Formula & Space group & System & Functional & Result \\
\hline
ZrSn3Se8 & P-1 & S substituting for Se (site 1 of 4), 1 in 16 & DFT-HSE06 & calculated max. energy gap near E$_{F}$ 0.428 eV; calculated gap between the highest occupied and lowest unoccupied levels 0.428 eV \\
tetragonal PtBa$_{4}$As & I4/mcm & - & DFT-r2SCAN & plasma frequency 1.83 eV; root-mean-square Fermi velocity 2.94 ×10⁵ m/s; ρ$_{0λ}$ product 51.1 ×10⁻¹⁶ Ω m²; ħω_p,min 1.34 eV; highest plasma frequency ω$_{p}$ in any direction 2.03 eV; resistivity–mean free path product along the best axis 43.4 ×10⁻¹⁶ Ω m² \\
BaGeS2 & P21/c & - & r²SCAN+rVV10 & density-of-states mass of conduction electrons 1.5 m_e; effective density of states in the conduction band at 300 K 4.4e+19 cm⁻³; energy difference between the first and second conduction bands 0.33 eV; effective hole mass 1.6 m_e; m$_{dh}$* 2.0 m_e; effective DOS N$_{v}$ (T = 300 K) 6.9e+19 cm⁻³ \\
triclinic MnLiAs$_{2}$O$_{7}$ & P1 & - & r²SCAN+U & E$_{hull}$ 14 meV atom⁻¹; theoretical density 4.21 g cm⁻³ \\
Rb2InPuO6 & Fm-3m & - & DFT-r2SCAN & E$_{hull}$ 31 meV atom⁻¹; crystal binding energy relative to isolated atoms 4.57 eV/atom; theoretical density 6.99 g cm⁻³; energy of formation including the spin-orbit interaction -2.215 eV/atom \\
Ag5F7 & P-1 & - & DFT-r2SCAN & ΔE to next VB (same spin) 0.03 eV \\
Hf2Ti4In3N3 & C2/c & - & DFT-r2SCAN & average Bader volume per Hf atom 14.2 Å3; average Bader volume per Ti atom 10.6 Å3; average Bader volume per In atom 24.9 Å3; average Bader volume per N atom 12.0 Å3 \\
Zr2O & P312 & - & r²SCAN with the coupling to phonons & Sommerfeld constant from r2SCAN with any spin-orbit coupling correction included 5.50 mJ/(mol K²) \\
trigonal K$_{2}$SeO$_{3}$ & P-3m1 & - & DFT-r2SCAN & average high-frequency dielectric constant 2.505; mean long-wavelength refractive index 1.583; optical birefringence (extraordinary minus ordinary) -0.054 \\
trigonal IrMnAsO$_{6}$ & P-31c & - & r²SCAN+U & average QTAIM charge of Mn 1.71 e; average QTAIM charge of Ir 2.00 e; average QTAIM charge of As 2.79 e; average QTAIM charge of O -1.08 e \\
tetragonal AgCs$_{2}$HCl$_{6}$ & P4$_{2}$/mnm & - & r²SCAN with spin–orbit coupling & r2SCAN+SOC band gap 1.13 eV \\
tetragonal Al$_{2}$Ag$_{9}$Mg & P4/mmm & - & DFT-r2SCAN & unscreened plasma energy of the conduction electrons 7.66 eV; smallest principal value of unscreened ħω_p 7.18 eV; localized surface plasmon resonance quality factor −ε$_{1}$/ε$_{2}$ at 633 nm 2.1; α$_{s}$ (opaque sample) 17 %; light transmittance τ$_{v}$ of a 10 nm layer 43 %; hyperbolic window width 0.00 eV \\